Q: What does r2SCAN give for the neutral Ir vacancy in Ir$_{4}$Ca$_{3}$Si$_{4}$ (I-43m) (Ir-rich conditions)?
A: The formation energy is 2.68 eV.

Task: estimate the PET-OMAD-S (machine-learned potential) result for the neutral Pt vacancy (site 5 of 7) in Al$_{5}$Pt$_{11}$ (P2/m) (32-atom host supercell, Pt-rich regime).
Answer: formation energy 1.78 eV

Task: estimate the r²SCAN+rVV10 result for the neutral Se vacancy in Sc$_{2}$Se$_{3}$ (Fddd) (Se-rich conditions).
Answer: formation energy 3.71 eV

Q: What does r²SCAN+rVV10 give for a neutral Cs vacancy in Cs2LiNbS4 (P-1) (site 2i at 0.13 0.2 0.16, Cs-rich)?
A: The formation energy is 4.67 eV.

Q: What does rSCAN give for a neutral Si vacancy (site 1 of 7) in Ge9Si7 (Cm) (48-atom cell, Si-rich) (remark: doubtful: it includes the strain energy of another functional's geometry)?
A: The formation energy is 3.09 eV.

Task: estimate the GAM result for neutral antisite As on the Zr sublattice in TiZrAs$_{2}$ (R3m) (28-atom cell, chemical potentials of the pure elements) (remark: doubtful: it includes the strain energy of another functional's geometry).
Answer: formation energy 2.32 eV

Task: estimate the r²SCAN+D3(BJ) result for the neutral Cl vacancy (site 4 of 6) in SbBrCl$_{3}$ (P1) (30-atom cell, chemical potentials of the pure elements).
Answer: formation energy 1.40 eV

Q: What does r2SCAN give for the neutral Ge vacancy in Mn$_{2}$LaGe$_{2}$ (I4/mmm) (Ge-rich conditions)?
A: The formation energy is 2.24 eV.

Q: What does HSE06 give for the neutral Zn vacancy in Al$_{2}$Zn$_{4}$Ca (I4/mmm) (28-atom cell, chemical potentials of the pure elements) (remark: doubtful: it includes the strain energy of another functional's geometry)?
A: The formation energy is -0.02 eV.

Task: estimate the r2SCAN result for a neutral Cu vacancy in NbPd9Cu2 (P4/mmm) (Cu-rich).
Answer: formation energy 1.33 eV

Task: estimate the r2SCAN result for the neutral W vacancy in Pt$_{5}$W (R32) (24-atom host supercell, W-rich regime).
Answer: formation energy 1.83 eV

Q: What does r2SCAN give for a neutral Se vacancy in La4O4Se3 (Amm2) (site 4c at 0.35 0 0.36, Se-rich)?
A: The formation energy is 0.69 eV.

Task: estimate the WC result for a neutral Y vacancy in Y2AgSn (P4/mmm) (32-atom cell, from the pure elements) (remark: doubtful: it includes the strain energy of another functional's geometry).
Answer: formation energy 2.02 eV

Q: What does HSE06 give for neutral antisite Cu on the Zr sublattice (8-fold site) in Cu$_{3}$RhZr$_{4}$ (R-3m) (32-atom cell, chemical potentials of the pure elements) (remark: doubtful: it includes the strain energy of another functional's geometry)?
A: The formation energy is 0.85 eV.

Task: estimate the r²SCAN+rVV10 result for a neutral Te vacancy in sulvanite Cu3NbTe4 (P-43m) (Te-rich).
Answer: formation energy 3.99 eV

Q: What does HSE06+D3(BJ) give for the neutral Pt vacancy (next to 6 S) in Pt$_{2}$Hf$_{3}$S$_{3}$Se$_{7}$ (P3m1) (45-atom cell, chemical potentials of the pure elements) (remark: doubtful: it includes the strain energy of another functional's geometry)?
A: The formation energy is 5.99 eV.